{"formula": "Ge1 O4 Si1", "sg": "Cmmm", "xc": "GGA-PBE", "unit cell volume [Å³]": 107.1, "number of formula units Z": 2}
{"formula": "Au", "sg": "I4/mmm", "xc": "EAM (force field)", "unit cell volume (2 atoms) [Å³]": 33.72, "volume per atom [Å³]": 16.86}
{"formula": "NiAs-type PtBi", "sg": "P63/mmc", "xc": "GGA-PBE", "unit cell volume (4 atoms) [Å³]": 94.64}
{"formula": "Cd3Zn2S5", "sg": "R3m", "xc": "GGA-PBEsol", "unit cell volume (hexagonal axes) [Å³]": 672.6, "number of formula units Z": 3}
{"formula": "In1 Pt5", "sg": "Cmmm", "xc": "SevenNet-0 (machine-learned potential)", "unit cell volume [Å³]": 196.5, "number of atoms in the cell": 12}
{"formula": "NaCl-type KH", "xc": "r²SCAN", "unit cell volume (8 atoms) [Å³]": 181.7, "volume per atom [Å³]": 22.71}
{"formula": "Al5 B1 N8 Sc2", "sg": "P3m1", "xc": "MACE-MPA-0 (machine-learned potential)", "unit cell volume [Å³]": 176.3, "number of formula units Z": 1}
{"formula": "Cr1 Pd1 Se4", "sg": "C2/m", "xc": "r2SCAN+rVV10", "unit cell volume (12 atoms) [Å³]": 243.8}
{"formula": "N1 Na1 O3", "sg": "R32", "xc": "GGA-PBE", "unit cell volume (hexagonal axes, 15 atoms) [Å³]": 202.1, "volume per atom [Å³]": 13.47}
{"formula": "C1 Ge1 Si2", "sg": "P-4m2", "xc": "PET-OMAD-S (machine-learned potential)", "unit cell volume (Z = 1) [Å³]": 59.90}
{"formula": "Hf1 Po1", "sg": "F-43m", "xc": "r2SCAN+SOC", "unit cell volume (8 atoms) [Å³]": 291.0}
{"formula": "Ge1 Nb2 Te4", "sg": "P2_1/c", "xc": "r²SCAN", "unit cell volume (14 atoms) [Å³]": 391.7}